r²SCAN gives Co4AuSe8 (No. 216) an interband ε2 (0.5 eV) of 29, an interband ε2 (0.75 eV) of 44, an interband ε2 (1 eV) of 14, an interband ε2 (1.25 eV) of 15, an interband ε2 (1.5 eV) of 14 and an interband ε2 (2 eV) of 12. r²SCAN gives Sr2Ir3ZnSi4 (No. 115) an interband ε2 (0.5 eV) of 79, an interband ε2 (0.75 eV) of 54, an interband ε2 (1 eV) of 42, an interband ε2 (1.25 eV) of 28, an interband ε2 (1.5 eV) of 24 and an interband ε2 (2 eV) of 9.7. r²SCAN predicts that W2Mo5 (No. 166) has an interband ε2 (3 eV) of 24 and an interband ε2 (5 eV) of 28. r²SCAN predicts that Sr2Ag5Zn12 (No. 166) has an interband ε2 (0.5 eV) of 160, an interband ε2 (0.75 eV) of 85, an interband ε2 (1 eV) of 56, an interband ε2 (1.25 eV) of 36, an interband ε2 (1.5 eV) of 20 and an interband ε2 (2 eV) of 12. r²SCAN predicts that SrPtCu2 (No. 160) has an interband ε2 (3 eV) of 7.0 and an interband ε2 (5 eV) of 4.5. r²SCAN predicts that YbPdGa2 (No. 63) has an interband ε2 (3 eV) of 11 and an interband ε2 (5 eV) of 7.9. r²SCAN predicts that Ba2Pd6InAl (No. 12) has an interband ε2 (0.5 eV) of 44, an interband ε2 (0.75 eV) of 28, an interband ε2 (1 eV) of 18, an interband ε2 (1.25 eV) of 16, an interband ε2 (1.5 eV) of 17 and an interband ε2 (2 eV) of 20. r²SCAN predicts that SrPtSi3 (No. 107) has an interband ε2 (3 eV) of 16 and an interband ε2 (5 eV) of 9.0. r²SCAN predicts that Ba2CaGa3Sn4 (P-4m2) has an interband ε2 (0.5 eV) of 51, an interband ε2 (0.75 eV) of 36, an interband ε2 (1 eV) of 23, an interband ε2 (1.25 eV) of 21, an interband ε2 (1.5 eV) of 24 and an interband ε2 (2 eV) of 20. r²SCAN gives SrPd2InSn (No. 129) an interband ε2 (0.5 eV) of 78, an interband ε2 (0.75 eV) of 46, an interband ε2 (1 eV) of 26, an interband ε2 (1.25 eV) of 21, an interband ε2 (1.5 eV) of 14 and an interband ε2 (2 eV) of 7.1. r²SCAN predicts that Sc2Rh2Zn (No. 71) has an interband ε2 (3 eV) of 18 and an interband ε2 (5 eV) of 8.3. r²SCAN gives HfNbMoAl (F-43m) an interband ε2 (0.5 eV) of 61, an interband ε2 (0.75 eV) of 58, an interband ε2 (1 eV) of 63, an interband ε2 (1.25 eV) of 43, an interband ε2 (1.5 eV) of 36 and an interband ε2 (2 eV) of 19. r²SCAN gives PdAg4Au3 (No. 12) an interband ε2 (3 eV) of 6.5 and an interband ε2 (5 eV) of 4.4. r²SCAN predicts that HfPd8In2 (No. 12) has an interband ε2 (3 eV) of 15 and an interband ε2 (5 eV) of 6.9. r²SCAN gives ThIrSi3 (I4mm) an interband ε2 (3 eV) of 20 and an interband ε2 (5 eV) of 13. r²SCAN predicts that Y2NiSi3 (No. 191) has an interband ε2 (3 eV) of 14 and an interband ε2 (5 eV) of 10. r²SCAN predicts that Co2Ni (No. 63) has an interband ε2 (3 eV) of 13 and an interband ε2 (5 eV) of 4.2. r²SCAN gives Sc6BiAs2Te3 (No. 12) an interband ε2 (3 eV) of 9.4 and an interband ε2 (5 eV) of 9.0. r²SCAN gives Mg4Pd2Cu (No. 166) an interband ε2 (3 eV) of 6.6 and an interband ε2 (5 eV) of 3.5. r²SCAN gives CoPd2Ag (R-3m) an interband ε2 (0.5 eV) of 41, an interband ε2 (0.75 eV) of 37, an interband ε2 (1 eV) of 32, an interband ε2 (1.25 eV) of 26, an interband ε2 (1.5 eV) of 23 and an interband ε2 (2 eV) of 18. r²SCAN gives Hf3Ir2CuAl3 (No. 189) an interband ε2 (3 eV) of 17 and an interband ε2 (5 eV) of 12. r²SCAN predicts that FeCoRh4Ga2 (No. 123) has an interband ε2 (3 eV) of 22 and an interband ε2 (5 eV) of 6.5. r2SCAN+rVV10 predicts that BaPtBr5 (No. 15) has an interband ε2 (0.5 eV) of 0.06, an interband ε2 (0.75 eV) of 0.22, an interband ε2 (1 eV) of 0.42, an interband ε2 (1.25 eV) of 0.51, an interband ε2 (1.5 eV) of 0.57 and an interband ε2 (2 eV) of 0.92. r²SCAN gives SrPd4Ge12 (No. 204) an interband ε2 (0.5 eV) of 130, an interband ε2 (0.75 eV) of 76, an interband ε2 (1 eV) of 58, an interband ε2 (1.25 eV) of 37, an interband ε2 (1.5 eV) of 23 and an interband ε2 (2 eV) of 23. r²SCAN predicts that Zn2InAl2 (No. 139) has an interband ε2 (3 eV) of 12 and an interband ε2 (5 eV) of 1.8. r²SCAN predicts that AuSn (P21/m) has an interband ε2 (3 eV) of 9.0 and an interband ε2 (5 eV) of 4.0. r²SCAN gives Cu6Zn5Si (Cmmm) an interband ε2 (3 eV) of 14 and an interband ε2 (5 eV) of 6.0. r²SCAN predicts that ZnGa3Al4 (No. 44) has an interband ε2 (3 eV) of 8.4 and an interband ε2 (5 eV) of 1.7. r²SCAN gives Sc5GeS4 (No. 87) an interband ε2 (0.5 eV) of 24, an interband ε2 (0.75 eV) of 6.4, an interband ε2 (1 eV) of 3.0, an interband ε2 (1.25 eV) of 2.0, an interband ε2 (1.5 eV) of 2.3 and an interband ε2 (2 eV) of 5.9. r²SCAN predicts that La2Au3ZnIn4 (No. 115) has an interband ε2 (0.5 eV) of 44, an interband ε2 (0.75 eV) of 33, an interband ε2 (1 eV) of 23, an interband ε2 (1.25 eV) of 18, an interband ε2 (1.5 eV) of 20 and an interband ε2 (2 eV) of 15. r2SCAN+rVV10 predicts that CaPb2As2 (No. 166) has an interband ε2 (3 eV) of 26 and an interband ε2 (5 eV) of 6.3. r2SCAN+rVV10 predicts that rock salt mercury telluride has an interband ε2 (0.5 eV) of 5.5, an interband ε2 (0.75 eV) of 1.3, an interband ε2 (1 eV) of 2.2, an interband ε2 (1.25 eV) of 2.2, an interband ε2 (1.5 eV) of 2.6 and an interband ε2 (2 eV) of 30.